{"compound": "WSi2O6", "space_group": "C2/c", "method": "r2SCAN+U", "effective mass of electrons [m_e]": 15.00}
{"compound": "K2Li2SrBi2", "space_group": "R-3m", "method": "HSE06+D3", "formation enthalpy [eV per atom]": -0.72}
{"compound": "Ru4RhAg", "space_group": "P-6m2", "method": "MS2", "DOS within ~0.2 eV of EF [states/eV per atom]": 1.027}
{"compound": "Ce3VO6", "space_group": "R-3", "method": "HSE06", "theoretical energy gap [eV]": 1.31}
{"compound": "Cr2P2O7", "space_group": "P2_1/c", "method": "PBEsol", "maximum local spin moment [μ_B]": 3.635}
{"compound": "Zr8Au", "space_group": "I4/mmm", "method": "PBEsol", "DOS within ~0.2 eV of EF [states/eV per atom]": 1.324}
{"compound": "CdBeTeSe", "space_group": "R3m", "method": "HSE06", "theoretical Eg^dir [eV]": 2.22, "volumetric mass density [g/cm³]": 5.34, "energy relative to competing phases [meV/atom]": 137}
{"compound": "NaI(110) on a ZrSe3(001) substrate", "method": "r2SCAN+rVV10 with HSE06 band edges", "VBO (NaI relative to ZrSe3) [eV]": -0.348, "CBO (NaI relative to ZrSe3) [eV]": 3.17}